Simulation summary

SOGGA predicts that a neutral Ge vacancy (site 1 of 4) in SnGe (space group R3m) (32-atom cell, Sn-rich) (remark: doubtful: it includes the strain energy of another functional's geometry) has a defect formation energy of 1.73 eV.
HSE06 predicts that monoclinic KNaMnBr4 (space group P2_1/m, #11) has a computed band gap of 4.64 eV.
r²SCAN predicts that rhombohedral SrRhZn2 (space group R-3m, #166) has an absorption of a small sphere in water (400 to 700 nm) of 20 μm²/μm³ and an absorption of a small sphere in water (700 to 1350 nm) of 4.6 μm²/μm³.
r²SCAN predicts that orthorhombic Ca3Si (space group Pnma, #62) has a nearest neighbours (Ca–Si) of 2.98 Å.
r²SCAN gives hexagonal Sc3CuAl3Ge2 (space group P-62m, #189) a colour CIELAB (L*) of 78, a colour CIELAB (a*) of 1, a colour CIELAB (b*) of 3 and a colour CIELAB (C*) of 3.
r2SCAN+rVV10 predicts that rhombohedral GaSiPSe (space group R3m, #160) has a density of 3.85 g/cm³, an energy above competing phases of 58 meV/atom and a cohesive energy of 3.91 eV/atom.
PET-OMat-S (machine-learned potential) predicts that Mg4Ta2Ni3Pd3 (space group P4/mmm) (on the lattice of Mg4Ta2Pd3Pt3) has an elastic constant C44 of 59.80 GPa, a Poisson's ratio (Hill average) of 0.319, a longitudinal speed of sound in a polycrystal of 3.817 km/s, a transverse speed of sound in a polycrystal of 1.968 km/s and an elastic Debye temperature of 259.4 K.
r2SCAN+rVV10 gives Au(110) (Fm-3m) with a Co2B(101) (I4/mcm) overlayer, coincidence cell 3 a work of separation of 2.85 J/m², a shortest distance across of 2.21 Å and a contact potential of -0.500 eV.